First-principles data

[r2SCAN + spin-orbit coupling] NiRh3Ge [Cmcm, #63]: orbital contribution to the Ni magnetic moment with spins oriented along the a axis = 0.046 μ_B, orbital magnetic moment of nickel with spins along the b axis = 0.054 μ_B
[r2SCAN + spin-orbit coupling] Na2Cr2VSe6 [C2/m]: orbital magnetic moment of vanadium with spins along the b axis = -0.024 μ_B